Q: What does r²SCAN give for NbNi4Zn (space group F-43m) (remark: the magnetic order is undecided)?
A: The total magnetic moment is 0.45 μB/formula unit.

Task: estimate the r²SCAN+rVV10 result for K2Tl4Cu3Cl10 (space group Pmm2) (remark: the magnetic order is undecided).
Answer: total magnetic moment 1.00 μB/formula unit

Task: estimate the r²SCAN result for In5GaPb4 (space group P4/m).
Answer: magnetic moment per formula unit 0.00 μB

Q: What does revTPSS give for Rh3Cu2Al4 (space group I4/mmm)?
A: The total magnetic moment is 0.00 μB per formula unit.